Computed values

1. monoclinic Ag2BaF6Zn in P21/c: DFT (r2SCAN) bandgap (r2SCAN, SOC not included) 2.44 eV
2. orthorhombic CuLuS3Sr in Cmcm: DFT (r2SCAN) average volume of strontium atoms by Bader partitioning 18.5 Å³, average volume of lutetium atoms by Bader partitioning 13.4 Å³, average volume of copper atoms by Bader partitioning 12.9 Å³, average volume of sulfur atoms by Bader partitioning 27.2 Å³
3. hexagonal Ge2RhTi6 in P-62m: DFT (r2SCAN) (remark: metallic, and in good metals electrons carry most of the heat) Pugh's ratio B/G 2.16, longitudinal sound velocity 6.05 km/s, transverse speed of sound 3.24 km/s, Debye sound velocity v_D 3.61 km/s, Debye temperature 425 K, κ_min 1.1 W/(m K)
4. PbSi8C in R3m: DFT (r2SCAN) formation enthalpy 0.4 eV/atom
5. cubic NiO6PaRa2 in Fm-3m: hybrid DFT (HSE06) calculated electronic band gap 0.0 eV
6. monoclinic AsIn3Te3 in Cm, hole transport: r²SCAN + spin-orbit coupling (remark: The undoped crystal's own electrons and holes change the coefficient by 10 μV/K or more up to 10¹⁸ per cm³ at 300 K, up to 10¹⁹ at 600 K and up to 10²⁰ at 900 K, and the second set's often at heavier doping and lower temperature too. Those values, of which some even have their sign reversed, hang on the gap, and on giving electrons and holes the same relaxation time. r2SCAN usually makes a gap too narrow. HSE06 gives these bands a gap of 0.37 eV) peak τ-scaled power factor σS²/τ at 300 K 7.7 ×10¹⁰ W/(m K² s), peak τ-scaled power factor σS²/τ at 600 K 17 ×10¹⁰ W/(m K² s), peak τ-scaled power factor σS²/τ at 900 K 22 ×10¹⁰ W/(m K² s)
7. orthorhombic Ba2Pd in Pnma: DFT (r2SCAN) V/N 38 Å^3/atom
8. rhombohedral Ba2La2O12W2Zn in R-3: harmonic phonons in HSE06 (as a correction to r²SCAN's) HSE06 mean phonon frequency ⟨ω⟩ 313 1/cm, ZPE (HSE06) 58.3 meV atom⁻¹, minimum phonon frequency over cell-doubling q-points from HSE06 (negative values denote imaginary frequencies) 38 1/cm, upper limit of the phonon spectrum calculated with HSE06 862 1/cm, HSE06 rms displacement of W along one axis at 0 K 0.02733 Å
9. orthorhombic BaCuLaS3 in Pnma, n-type carriers: HSE06 + spin-orbit coupling thermopower at 900 K for a doping level of 1e+18 cm⁻³ -603 μV/K, thermopower at 900 K for a doping level of 1e+19 cm⁻³ -405 μV/K, thermopower at 900 K for a doping level of 1e+20 cm⁻³ -212 μV/K, thermopower at 900 K for a doping level of 1e+21 cm⁻³ -56 μV/K
10. rhombohedral BrGeLaMg in R-3m: r²SCAN+rVV10 shifted to the HSE06 gap long-wavelength limit of the optical refractive index n_∞ 3.10, ion-clamped dielectric constant 9.61, n(589 nm) 4.23, long-wavelength Δn 0.165, refractive-index anisotropy at 589 nm 0.077, direct absorption edge (α = 1 μm⁻¹) 1.56 eV
11. hexagonal AuGeY in P-62m: DFT (r2SCAN) yttrium 4d density of states at the Fermi energy per eV per yttrium atom 0.23, gold 5d density of states at the Fermi energy per eV per gold atom 0.024, germanium 4s density of states at the Fermi energy per eV per germanium atom 0.003, germanium 4p density of states at the Fermi energy per eV per germanium atom 0.075
12. rhombohedral In2SbSe2 in R-3m: r²SCAN+rVV10 D_calc 5.51 g cm⁻³, signed distance to the hull of all other phases (positive above) 17 meV atom⁻¹, cohesive energy 3.20 eV/atom